DFT results

According to DFT (r2SCAN), ordered Cd0.8Zn0.2S0.8Se0.2 (R3m) has a softest optical mode frequency at q = 0 (negative if unstable) of 28.62 1/cm.
At the r²SCAN+rVV10 level, C2H6Cd (P21/c) shows a m_e* at 3° from c of 1.1 m0, a m_e*[010] of 1.6 m0 and an electron effective mass m* along a direction tilted 3° from the reciprocal axis a* of 6.2 m0.
At the hybrid DFT (HSE06) level, the point defect Li_i in 2H-molybdenum disulfide (P6_3/mmc) shows a trap level E_t − E_v (+1/0) of 1.36 eV and a trap depth E_c − E_t (+1/0) of 0.09 eV.
According to DFT (r2SCAN), tribarium tungstate (P1) has an elastic constant C45 of 1.2 GPa, an elastic constant C46 of 0.7 GPa and an elastic constant C56 of 1.0 GPa.